Calculations on NiPd4 (R-3m) with r2SCAN yield a states at the Fermi level of 0.79 per eV per atom. With r2SCAN+rVV10, we obtain for orthorhombic AgSb (No. 63) a states at the Fermi level of 0.37 per eV per atom. With r2SCAN+rVV10, we obtain for cubic CaLa3N (No. 221) a states at the Fermi level of 1.13 per eV per atom. Calculations on orthorhombic LaYRhPt (No. 38) with r2SCAN yield a states at the Fermi level of 0.54 per eV per atom. Calculations on orthorhombic Mg2RuIn (No. 44) with r2SCAN yield a states at the Fermi level of 0.22 per eV per atom. With r2SCAN, we obtain for orthorhombic La2Al3 (No. 43) a states at the Fermi level of 0.88 per eV per atom. With r2SCAN, we obtain for TiIrCuZn (I-4m2) a states at the Fermi level of 0.43 per eV per atom. With r2SCAN, we obtain for Mg2Pd3Zn6 (P-1) a states at the Fermi level of 0.23 per eV per atom.